DFT results

crystal  symmetry  method  result
LaHfN2  R-3m  r2SCAN  volume of the conventional unit cell (hexagonal axes, 12 atoms) 171.7 Å³
α-PbBiVO5  -  r2SCAN  volume of the unit cell 258.0 Å³; number of atoms in the cell 16
Au3InSbBi  P21/m  PET-OMat-S (machine-learned potential)  unit-cell volume (12 atoms) 288.4 Å³
CdHgSeTe  No. 156  PET-OMAD-S (machine-learned potential)  cell volume (4 atoms) 125.9 Å³; volume per atom 31.47 Å³